HSE06 predicts that K2UBrCl6 (P1) has a calculated Eg (direct) of 1.88 eV.

HSE06 gives orthorhombic AgSnAsS₄ (#74) a calculated Eg (direct) of 1.42 eV, a calculated energy gap including spin-orbit interaction of 0.97 eV and a calculated smallest same-k valence-to-conduction gap with SOC of 1.42 eV.

HSE06 predicts that K2SbF6 (P42/mnm) has a calculated Eg (direct) of 1.55 eV and a calculated energy gap including spin-orbit interaction of 1.48 eV.

HSE06 gives Ba7Pt(BO3)6 (R-3) a calculated Eg (direct) of 4.31 eV, a calculated energy gap including spin-orbit interaction of 4.24 eV and a calculated smallest same-k valence-to-conduction gap with SOC of 4.26 eV.

r2SCAN predicts that KLiV2O6 (C2/c) has a calculated Eg (direct) of 3.43 eV.

HSE06 predicts that orthorhombic LiB₆C (#38) has a calculated Eg (direct) of 2.44 eV.

HSE06 predicts that orthorhombic ordered LiBr₀.₇₅Cl₀.₂₅ (#31) has a calculated Eg (direct) of 6.35 eV, a calculated energy gap including spin-orbit interaction of 6.20 eV and a calculated smallest same-k valence-to-conduction gap with SOC of 6.20 eV.

HSE06 gives K2LiZnBr5 (Cmc21) a calculated Eg (direct) of 4.18 eV and a calculated energy gap including spin-orbit interaction of 4.11 eV.

r2SCAN+U gives monoclinic CuCd₂NpO₆ (#12) a calculated Eg (direct) of 1.66 eV and a calculated energy gap including spin-orbit interaction of 1.34 eV.

r2SCAN gives orthorhombic RbPd₂F₅ (#74) a calculated Eg (direct) of 0.90 eV.

HSE06 predicts that rhombohedral Rb₂K₂BeP₂ (#166) has a calculated Eg (direct) of 1.79 eV and a calculated energy gap including spin-orbit interaction of 1.69 eV.

GW (G0W0@r2SCAN) gives cubic ordered Mg₀.₂₅Hg₀.₇₅S (#215) a calculated Eg (direct) of 1.48 eV, a Z_VBM of 0.74, a spectral weight of the quasiparticle peak at the CBM of 0.78, a calculated energy gap including spin-orbit interaction of 1.44 eV and a calculated smallest same-k valence-to-conduction gap with SOC of 1.44 eV.

HSE06 predicts that orthorhombic EuI₂ (#62) has a calculated Eg (direct) of 3.26 eV and a calculated energy gap including spin-orbit interaction of 3.02 eV.

HSE06 predicts that trigonal TbAl₃Cl₁₂ (#151) (remark: 4f levels left out) has a calculated Eg (direct) of 5.65 eV.

HSE06 gives orthorhombic KTcO(AsO₄) (#33) a calculated Eg (direct) of 2.59 eV.

r2SCAN gives BaSrO2 (Fd-3m) a calculated Eg (direct) of 2.89 eV.

HSE06 predicts that monoclinic CuUCl₆ (#8) has a calculated Eg (direct) of 2.55 eV.

G0W0@r2SCAN gives monoclinic Na₂ZnGe₂S₆ (#9) (r²SCAN-relaxed geometry) a calculated Eg (direct) of 4.20 eV. Experiment gives it a band gap of 3.25 eV.

r2SCAN+U predicts that triclinic Ba₂Cu₂CrF₁₂ (#2) has a calculated Eg (direct) of 0.73 eV.

evGW0 predicts that vacancy-ordered double perovskite Rb₂TeBr₆ (geometry from r2SCAN plus rVV10 nonlocal correlation) has a calculated Eg (direct) of 3.83 eV.

HSE06 predicts that cubic AgScSe₂ (#227) has a calculated Eg (direct) of 2.31 eV.

r2SCAN predicts that Ba2TbNbO6 (I4/m) (remark: 4f levels left out) has a calculated Eg (direct) of 3.61 eV.

HSE06 gives rhombohedral Gd₂H₄S (#166) a calculated Eg (direct) of 2.22 eV.

HSE06 gives monoclinic CeS₂Cl₂ (#12) a calculated Eg (direct) of 1.63 eV and a calculated energy gap including spin-orbit interaction of 1.50 eV.

r2SCAN+rVV10 predicts that monoclinic LuAg₃Br₆ (#10) has a calculated Eg (direct) of 1.44 eV.

HSE06 predicts that monoclinic Li₆NClF₂ (#12) has a calculated Eg (direct) of 3.05 eV and a calculated energy gap including spin-orbit interaction of 3.04 eV.

HSE06+D3 gives monoclinic H₄B₂O₄ (#14) a calculated Eg (direct) of 6.27 eV.

HSE06 predicts that monoclinic Na₃Sc₂SbS₆ (#12) has a calculated Eg (direct) of 2.92 eV, a calculated energy gap including spin-orbit interaction of 2.56 eV and a calculated smallest same-k valence-to-conduction gap with SOC of 2.91 eV.

HSE06 gives TlCuPaS3 (Cmcm) a calculated Eg (direct) of 2.26 eV.

r2SCAN predicts that orthorhombic Sr₂TeO₅ (#33) has a calculated Eg (direct) of 2.88 eV.

HSE06 gives Hg3TeS2 (Cc) a calculated Eg (direct) of 0.12 eV and a calculated energy gap including spin-orbit interaction of 0.00 eV.

HSE06 gives KSCN (Pbcm) a calculated Eg (direct) of 5.29 eV.